[DFT-PBEsol] Cd3SSe2 [Cc, monoclinic]: unit cell volume = 648.8 Å³, number of formula units Z = 4
[DFT-PBEsol] ordered K0.5Li0.5CuSe [C2/m, monoclinic]: unit cell volume = 226.9 Å³, number of atoms in the cell = 12, volume per atom = 18.91 Å³
[PET-MAD-S 1.6 (machine-learned potential)] PbCl3 [Fm-3m, cubic]: unit cell volume (32 atoms) = 1242 Å³
[PBE+D3(BJ)] ordered Mg0.5Zn0.5O [P-4m2, tetragonal]: unit cell volume = 47.90 Å³, number of atoms in the cell = 4, volume per atom = 11.97 Å³
[DFT (r2SCAN)] Ti4MoAl4 [I4/mmm, tetragonal]: unit cell volume = 287.3 Å³, number of formula units Z = 2
[HSEsol] Heusler MnCo2Sb: unit cell volume (16 atoms) = 207.6 Å³
[r2SCAN+rVV10] antiperovskite Ca3NBi: unit cell volume = 116.0 Å³, number of formula units Z = 1
[DFT (r2SCAN)] BaAl2Sn2 [P4/nmm, tetragonal]: unit cell volume (10 atoms) = 276.1 Å³
[PET-OMat-S (machine-learned potential)] GaAlTe2 [Pnma]: unit cell volume = 495.4 Å³, number of formula units Z = 4
[revTPSS] WGe2 (tungsten digermanide) [Pnma, orthorhombic]: unit cell volume = 185.6 Å³, number of atoms in the cell = 12, volume per atom = 15.47 Å³
[DFT (r2SCAN)] Cu2HgSiSe3S [Cm]: unit cell volume (16 atoms) = 346.4 Å³
[r2SCAN+rVV10] Sc5Si6 [Cmmm, orthorhombic]: unit cell volume = 388.3 Å³, number of atoms in the cell = 22
[DFT (LDA)] ordered Zr0.5Ti1.5C [Pm, monoclinic]: unit cell volume (6 atoms) = 81.11 Å³
[PET-OMat-S (machine-learned potential)] Ba2FeSnO6 [Cmmm, orthorhombic] (remark: doubtful): unit cell volume = 558.9 Å³, number of atoms in the cell = 40
[DFT (r2SCAN)] D022-Mn3Ga [I4/mmm]: unit cell volume = 106.6 Å³, number of atoms in the cell = 8
[DFT-PBE] rock-salt titanium(IV) carbide: unit cell volume = 81.38 Å³, number of atoms in the cell = 8
[rev-vdW-DF2] BeSbO2F [P2_1, monoclinic]: unit cell volume = 129.1 Å³, number of atoms in the cell = 10
[r2SCAN+rVV10] Tl2SnF2BrCl3 [C2, monoclinic]: unit cell volume (18 atoms) = 449.6 Å³, volume per atom = 24.98 Å³
[PET-OMAD-S (machine-learned potential)] ScGeSbTe4 [I-4m2, tetragonal]: unit cell volume (14 atoms) = 411.0 Å³, volume per atom = 29.36 Å³
[HSE06+D3] C6H3I3 [C2/c, monoclinic]: unit cell volume = 970.5 Å³, number of formula units Z = 4
[DFT (r2SCAN)] TaMnSb2 [P-3m1]: unit cell volume (4 atoms) = 87.28 Å³
[DFT (r2SCAN)] CuRhPt4Al6 [I4/mmm, tetragonal]: unit cell volume = 340.6 Å³, number of atoms in the cell = 24
[DFT (r2SCAN)] LaMgPd2Zn [I-4m2, tetragonal]: unit cell volume = 202.5 Å³, number of formula units Z = 2
[r2SCAN+D3(BJ)] ordered WS1.5Te0.5 [P2/m, monoclinic]: unit cell volume = 237.3 Å³, number of atoms in the cell = 12